Simulation summary

With r²SCANh, we obtain for LuCrO₄ (I4₁/amd) a magnetic moment of 1.00 μB per formula unit.

Calculations on lanthanum chloride (Pm-3m) with r²SCAN+rVV10 yield a magnetic moment of 0.00 μB per formula unit.

With DFT (r2SCAN), we obtain for LiSn (Pm-3m) a magnetic moment of 0.00 μB per formula unit.

Calculations on Li₂SrTiO₄ (P6₃cm) with hybrid DFT (HSE06) yield a magnetic moment of 0.00 μB per formula unit.

With DFT-PBE, we obtain for LaMn₄Cu (Amm2) a magnetic moment of 0.28 μB per formula unit.

Calculations on Ba₅Yb₈Zn₄O₂₁ (I4/m) with DFT (r2SCAN) yield a magnetic moment of 0.00 μB per formula unit.

Calculations on TaNiCo₄ (F-43m) with optB88-vdW (remark: another spin order may be lower) yield a magnetic moment of 3.76 μB per formula unit.

With HSE06+D3, we obtain for LaBi₂Te₂I₅ (P2₁/m) a magnetic moment of 0.00 μB per formula unit.

With DFT-PBE, we obtain for PtSbP (P2₁3) a magnetic moment of 0.00 μB per formula unit.

With DFT (r2SCAN), we obtain for Ca2Ge (Pnma) a magnetic moment of 0.00 μB per formula unit.

With DFT (r2SCAN), we obtain for Ca₆MnN₅ (P6₃/mcm) a magnetic moment of 0.00 μB per formula unit.

With DFT (r2SCAN), we obtain for MgCo₂NiB₂ (P6₂22) a magnetic moment of 0.00 μB per formula unit.

Calculations on RbFeF₃ (C2/m) with r²SCAN+rVV10 yield a magnetic moment of 2.0 μB per formula unit.

With optPBE-vdW, we obtain for Sc₄RuCo (P4/mmm) a magnetic moment of 0.70 μB per formula unit.

With DFT (r2SCAN), we obtain for Mg₁₅O₁₄ (P4/mmm) a magnetic moment of 0.00 μB per formula unit.

With vdW-DF3-opt2, we obtain for Sc₄NCl₅ (C2/m) a magnetic moment of 0.00 μB per formula unit.

Calculations on In₃Mn₂FeO₉ (Cmc2₁) with PBE+U yield a magnetic moment of 0.00 μB per formula unit.

With DFT-PBE, we obtain for HfNbTi₂O₈ (Cmm2) (remark: another spin order may be lower) a magnetic moment of 0.93 μB per formula unit.

With DFT (r2SCAN), we obtain for AcFePH (P4/nmm) a magnetic moment of 3.0 μB per formula unit.

With DFT (r2SCAN), we obtain for OsTc7N4 (P-3m1) a magnetic moment of 0.00 μB per formula unit.

With PBE+U, we obtain for Sr2PVO6 (I4/mmm) a magnetic moment of 0.00 μB per formula unit.

Calculations on Sb₃Se₄ (C2/m) with vdW-DF-cx yield a magnetic moment of 0.00 μB per formula unit.

Calculations on Na₃AcBi₂Se₄S₂ (C2/m) with DFT (r2SCAN) yield a magnetic moment of 0.00 μB per formula unit.

Calculations on Li₆GeSbS₂ (I4/mmm) with vdW-DF3-opt2 yield a magnetic moment of 0.00 μB per formula unit.

With DFT (r2SCAN), we obtain for YMn₂Si₂ (I4/mmm) a magnetic moment of 0.00 μB per formula unit.

With r²SCANh, we obtain for Ga2GeSe (I-42d) a magnetic moment of 0.00 μB per formula unit.

Calculations on beryllium arsenide (I-42d) with BEEF-vdW yield a magnetic moment of 0.00 μB per formula unit.

With r²SCAN+rVV10, we obtain for AgBi₂TaS₆ (P2₁) a magnetic moment of 0.00 μB per formula unit.

With r²SCAN+rVV10, we obtain for sodium hexahydroxogermanate (R-3) a magnetic moment of 0.00 μB per formula unit.

With DFT (r2SCAN), we obtain for Fe₇Ni₅ (P4/mmm) a magnetic moment of 23.07 μB per formula unit.

Calculations on Zn₇In₂As₂Se₇ (F222) with DFT (r2SCAN) yield a magnetic moment of 0.00 μB per formula unit.

Calculations on barium titanium selenide (P6₃mc) with DFT (r2SCAN) yield a magnetic moment of 0.00 μB per formula unit.